First-principles data

Nb2 O9 Ra3 Yb1 (P-3m1) | DFT (r2SCAN) | energy above hull (E$_{hull}$): 0.0 meV atom⁻¹ | cohesive energy of the solid: 6.18 eV/atom | density of states at the Fermi level: 0.39 per eV per atom | bare Sommerfeld coefficient: 13.8 mJ/(mol K²) | calculated density: 8.63 g/cm³ | formation energy E$_f$ calculated with spin–orbit coupling (SOC): -3.192 eV/atom
O4 Pd1 V1 (I4$_1$md) | DFT (r2SCAN) | S$_{vib}$(50 K): 4.2 J/(mol K) | S$_{vib}$(100 K): 19.2 J/(mol K) | S$_{vib}$(200 K): 60.0 J/(mol K) | S$_{vib}$(298 K): 99.0 J/(mol K) | S$_{vib}$(600 K): 186.6 J/(mol K) | S$_{vib}$(1000 K): 259.2 J/(mol K)
O8 Sr6 Zr1 (Fm-3m) | DFT (r2SCAN) | heat capacity at constant volume (50 K): 61 J/(mol K) | heat capacity at constant volume (100 K): 160 J/(mol K) | heat capacity at constant volume (200 K): 278 J/(mol K) | heat capacity at constant volume (298 K): 322 J/(mol K) | heat capacity at constant volume (600 K): 360 J/(mol K) | heat capacity at constant volume (1000 K): 369 J/(mol K)
AgSn2GeAs4 (I-42m) | r²SCAN+rVV10 | energy above hull (E$_{hull}$): 101 meV atom⁻¹ | cohesive energy of the solid: 3.27 eV/atom | density of states at the Fermi level: 0.28 per eV per atom | bare Sommerfeld coefficient: 5.20 mJ/(mol K²) | calculated density: 5.54 g/cm³ | formation energy E$_f$ calculated with spin–orbit coupling (SOC): 0.033 eV/atom
Co4NiPt5 (P4/mmm) | DFT (r2SCAN) | energy above hull (E$_{hull}$): 5 meV atom⁻¹ | cohesive energy of the solid: 5.33 eV/atom | density of states at the Fermi level: 0.83 per eV per atom | bare Sommerfeld coefficient: 19.6 mJ/(mol K²) | calculated density: 15.86 g/cm³ | formation energy E$_f$ calculated with spin–orbit coupling (SOC): -0.124 eV/atom
Co1 Pt8 (I4/mmm) | DFT (r2SCAN) | heat capacity at constant volume (50 K): 88.2 J/(mol K) | heat capacity at constant volume (100 K): 169.2 J/(mol K) | heat capacity at constant volume (200 K): 207.9 J/(mol K) | heat capacity at constant volume (298 K): 216.9 J/(mol K) | heat capacity at constant volume (600 K): 222.3 J/(mol K) | heat capacity at constant volume (1000 K): 224.1 J/(mol K)
As4 Ca2 Cu3 Mn1 (P-4m2) | DFT (r2SCAN) | energy above hull (E$_{hull}$): 29 meV atom⁻¹ | cohesive energy of the solid: 3.70 eV/atom | density of states at the Fermi level: 0.13 per eV per atom | bare Sommerfeld coefficient: 3.0 mJ/(mol K²) | calculated density: 5.72 g/cm³
Eu1 Na1 Pd4 (F-43m) | DFT (r2SCAN) | energy above hull (E$_{hull}$): 0.0 meV atom⁻¹ | cohesive energy of the solid: 3.79 eV/atom | density of states at the Fermi level: 1.07 per eV per atom | bare Sommerfeld coefficient: 15.18 mJ/(mol K²) | calculated density: 8.92 g/cm³
Al1 Ga1 Mo1 (P1) | DFT (r2SCAN) | energy above hull (E$_{hull}$): 91 meV atom⁻¹ | cohesive energy of the solid: 4.20 eV/atom | density of states at the Fermi level: 0.27 per eV per atom | bare Sommerfeld coefficient: 1.89 mJ/(mol K²) | calculated density: 7.05 g/cm³
As1 Te1 Y1 (Pnma) | r²SCAN+rVV10 | S$_{vib}$(50 K): 12.0 J/(mol K) | S$_{vib}$(100 K): 40.8 J/(mol K) | S$_{vib}$(200 K): 84.3 J/(mol K) | S$_{vib}$(298 K): 112.5 J/(mol K) | S$_{vib}$(600 K): 163.8 J/(mol K) | S$_{vib}$(1000 K): 201.6 J/(mol K)
Cu1 Ni1 Pd2 (Fm-3m) | DFT (r2SCAN) | energy above hull (E$_{hull}$): 45 meV atom⁻¹ | cohesive energy of the solid: 4.21 eV/atom | density of states at the Fermi level: 0.91 per eV per atom | bare Sommerfeld coefficient: 8.60 mJ/(mol K²) | calculated density: 10.62 g/cm³
As3 Ba3 Sr1 (P2$_1$3) | r²SCAN+rVV10 | energy above hull (E$_{hull}$): 56 meV atom⁻¹ | cohesive energy of the solid: 3.86 eV/atom | density of states at the Fermi level: 1.09 per eV per atom | bare Sommerfeld coefficient: 17.99 mJ/(mol K²) | calculated density: 5.12 g/cm³
Ge2 Hf1 V1 (Imm2) | PBEsol+DMFT | Sommerfeld parameter γ: 11.060 mJ/(mol K²)
As1 Cu2 O7 V1 (Cm) | harmonic phonons (r²SCAN+U, with PBEsol+U's Born charges) | r2SCAN+U top-to-bottom frequency ratio of the first phonon gap (1 if gapless): 1.03 | vibrational zero-point energy at the r2SCAN+U level: 71.5 meV atom⁻¹ | phonon entropy at 298 K calculated with r²SCAN+U: 238 J/(mol K) | vibrational heat capacity C$_v$ at 298 K from r2SCAN+U harmonic phonons: 202 J/(mol K)
Sc6PdGa2 (Immm) | DFT (r2SCAN) | energy above hull (E$_{hull}$): 54 meV atom⁻¹ | cohesive energy of the solid: 4.30 eV/atom | density of states at the Fermi level: 0.59 per eV per atom | bare Sommerfeld coefficient: 12.60 mJ/(mol K²) | calculated density: 4.54 g/cm³
Ni3 Pt1 Si4 (Pmm2) | DFT (r2SCAN) | energy above hull (E$_{hull}$): 104 meV atom⁻¹ | cohesive energy of the solid: 5.22 eV/atom | density of states at the Fermi level: 0.25 per eV per atom | bare Sommerfeld coefficient: 4.64 mJ/(mol K²) | calculated density: 8.24 g/cm³ | formation energy E$_f$ calculated with spin–orbit coupling (SOC): -0.423 eV/atom